First-principles data

Y3HfN4 (space group Cmmm) | r²SCAN | E$_{form}$ -1.98 eV per atom
amorphous Sc0.6Mg0.4O1.3 on 4H-SiC | r²SCAN (remark: a learned potential made the glass) | density of the insulating layer 3.403 g/cc | insulator ε$_{∞}$ 3.700